DFT results

Formula, Space group, Functional, Volume of the conventional unit cell (Z = 2) [Å³], Volume per atom [Å³]
InSbBr6, C2, r²SCAN+rVV10, 517.4, 32.34